LiMnCrF6 in P-31c | r2SCAN+U | Vzz at the F nucleus -7.35 ×10²¹ V/m² | ηQ(F) 0.91
ZrZn in Pnma | DFT (r2SCAN) | Vzz at the Zr nucleus 3.49 ×10²¹ V/m² | ηQ(Zr) 0.69 | Zr quadrupolar coupling constant CQ (absolute value) 14.9 MHz | highest zero-field quadrupole resonance frequency of the Zr nuclei 4.14 MHz | Vzz at the Zn nucleus 4.39 ×10²¹ V/m² | ηQ(Zn) 0.19
V8Ga2C3N3 in P-3m1 | DFT (r2SCAN) | Vzz at the Ga nucleus -13.7 ×10²¹ V/m² | ηQ(Ga) 0.05 | Ga quadrupolar coupling constant CQ (absolute value) 56.8 MHz | highest zero-field quadrupole resonance frequency of the Ga nuclei 28.4 MHz
Li2BaMnV2O8 in P-3 | r2SCAN+U | Vzz at the V nucleus 1.74 ×10²¹ V/m² | ηQ(V) 0.00 | V quadrupolar coupling constant CQ (absolute value) 2.19 MHz | highest zero-field quadrupole resonance frequency of the V nuclei 0.470 MHz